DFT results

formula & symmetry & method & cell volume [Å³] & number of atoms in the cell & volume per atom [Å³] \\
\hline
orthorhombic Cs2AuBrF8 & Immm & r2SCAN+rVV10 & 436.1 & 24 & 18.17 \\